According to DFT-r2SCAN, tetragonal AlFeSi [I4mm] (remark: the magnetic order is undecided) has a net moment per formula unit of 0.00 μB.
According to r2SCAN+U, trigonal Mo2CrRbO8 [P-3m1] has a net moment of 0.00 μB/formula unit.